{"formula": "Cu8 In3 Mg1", "sg": "R3m, rhombohedral", "xc": "r2SCAN", "elastic constant (C11) [GPa]": 191, "elastic constant (C12) [GPa]": 84.9, "elastic constant (C13) [GPa]": 76.8, "elastic constant (C33) [GPa]": 191, "elastic constant (C44) [GPa]": 43.0, "elastic constant (C14) [GPa]": -6.8}
{"formula": "amorphous Ta86Nb14 oxide", "xc": "r2SCAN+rVV10", "remark": "a learned potential made the glass; this method failed its lab check; its conductivities tend to be low", "Allen-Feldman thermal conductivity (100 K) [W/(m K)]": 0.365, "Allen-Feldman thermal conductivity (150 K) [W/(m K)]": 0.489, "Allen-Feldman thermal conductivity (200 K) [W/(m K)]": 0.577, "Allen-Feldman thermal conductivity (250 K) [W/(m K)]": 0.640, "Allen-Feldman thermal conductivity (400 K) [W/(m K)]": 0.749, "Allen-Feldman thermal conductivity (500 K) [W/(m K)]": 0.786}
{"formula": "C6H12F6N2OSi", "sg": "P21", "xc": "HSE06", "calculated least direct gap [eV]": 5.87, "calculated band gap with spin-orbit coupling [eV]": 5.85}
{"formula": "Ca2 Hf3 S8", "sg": "C2/m, monoclinic", "xc": "r2SCAN", "energy above hull [meV/atom]": 21, "cohesive energy [eV/atom]": 5.60, "density [g/cm³]": 4.63, "formation energy with spin-orbit coupling [eV/atom]": -1.987}
{"formula": "C1 N4 Zr5", "sg": "R-3m, rhombohedral", "xc": "r2SCAN", "volume [Å³/atom]": 12.3}
{"formula": "ferroelectric lithium niobate", "case": "Cl_O", "xc": "HSE06", "remark": "further charges may be stable", "zero phonon line (hole capture at charge 0) [eV]": 4.30, "relaxation energy (hole capture at charge 0) [eV]": 0.85, "mean phonon energy (hole capture at charge 0) [meV]": 86, "lower bound on the Huang Rhys factor (hole capture at charge 0)": 9.9, "classical barrier to nonradiative capture (hole capture at charge 0) [eV]": 3.48, "emission peak if radiative (hole capture at charge 0) [eV]": 3.45}
{"formula": "PtSe2Cl2", "sg": "C2/m", "xc": "r2SCAN+rVV10", "electron mass (at 8° from c) [m_e]": 0.90, "electron mass (along b) [m_e]": 0.95, "electron mass (at 8° from the normal to the bc plane) [m_e]": 3.5}
{"formula": "Be2 S1 Se1", "sg": "I-42d, tetragonal", "case": "F_S, at the chemical potential limit most favorable to the defect", "xc": "r2SCAN with HSE06 band edges", "formation energy with Fermi level in mid gap [eV]": 1.69}